PdAu₂F₈ (P2₁/c), at 600 K by r2SCAN -> median phonon mean free path for heat conduction 7.4 nm, median phonon group velocity (heat-carrying modes) 1.5 km/s, median phonon lifetime (heat-carrying modes) 4.7 ps
olivine-type Mn₂SiS₄ (Pnma), at 600 K by r2SCAN -> median phonon mean free path for heat conduction 15 nm, median phonon group velocity (heat-carrying modes) 2.9 km/s, median phonon lifetime (heat-carrying modes) 4.6 ps
MnPSe₄ (C2/m), at 300 K by r2SCAN+rVV10 -> median phonon mean free path for heat conduction 39 nm, median phonon group velocity (heat-carrying modes) 2.5 km/s, median phonon lifetime (heat-carrying modes) 14 ps
Ca2MgWO6 (P21/c), at 300 K by r2SCAN -> median phonon mean free path for heat conduction 36 nm, median phonon group velocity (heat-carrying modes) 3.3 km/s, median phonon lifetime (heat-carrying modes) 9.9 ps
FePdPt₂O₆ (Cmmm), at 300 K by r2SCAN+U -> median phonon mean free path for heat conduction 120 nm, median phonon group velocity (heat-carrying modes) 3.1 km/s, median phonon lifetime (heat-carrying modes) 31 ps
Li₂GeF₆ (P4₂/mnm), at 300 K by r2SCAN -> median phonon mean free path for heat conduction 9.9 nm, median phonon group velocity (heat-carrying modes) 2.7 km/s, median phonon lifetime (heat-carrying modes) 3.4 ps
SrNi₂(PO₄)₂ (P1̄), at 600 K by r2SCAN+U -> median phonon mean free path for heat conduction 8.5 nm, median phonon group velocity (heat-carrying modes) 3.1 km/s, median phonon lifetime (heat-carrying modes) 2.7 ps
ordered Ga₀.₇₅Al₀.₂₅P (I4̄2m), at 600 K by r2SCAN -> median phonon mean free path for heat conduction 330 nm, median phonon group velocity (heat-carrying modes) 3.4 km/s, median phonon lifetime (heat-carrying modes) 94 ps
BaMg₂(PO₄)₂ (R3̄), at 300 K by r2SCAN -> median phonon mean free path for heat conduction 9.6 nm, median phonon group velocity (heat-carrying modes) 3.2 km/s, median phonon lifetime (heat-carrying modes) 2.9 ps
La₂ScGaO₆ (P2₁/c), at 300 K by r2SCAN -> median phonon mean free path for heat conduction 62 nm, median phonon group velocity (heat-carrying modes) 3.2 km/s, median phonon lifetime (heat-carrying modes) 18 ps
Ca₃Si₂P₄ (P2₁/c), at 300 K by r2SCAN -> median phonon mean free path for heat conduction 50 nm, median phonon group velocity (heat-carrying modes) 3.6 km/s, median phonon lifetime (heat-carrying modes) 13 ps
CuMg₄O₅ (C2/m), at 300 K by r2SCAN -> median phonon mean free path for heat conduction 85 nm, median phonon group velocity (heat-carrying modes) 5.1 km/s, median phonon lifetime (heat-carrying modes) 14 ps
CaZnOS (Cmc2₁), at 300 K by r2SCAN -> median phonon mean free path for heat conduction 41 nm, median phonon group velocity (heat-carrying modes) 2.8 km/s, median phonon lifetime (heat-carrying modes) 14 ps
Zr₃O (P6₃22), at 300 K by r2SCAN -> median phonon mean free path for heat conduction 34 nm, median phonon group velocity (heat-carrying modes) 2.5 km/s, median phonon lifetime (heat-carrying modes) 15 ps
B₆P (R3̄m), at 300 K by r2SCAN -> median phonon mean free path for heat conduction 520 nm, median phonon group velocity (heat-carrying modes) 8.0 km/s, median phonon lifetime (heat-carrying modes) 68 ps
ordered KTe₀.₅S₁.₅ (P2₁/c), at 300 K by r2SCAN+rVV10 -> median phonon mean free path for heat conduction 12 nm, median phonon group velocity (heat-carrying modes) 1.4 km/s, median phonon lifetime (heat-carrying modes) 7.0 ps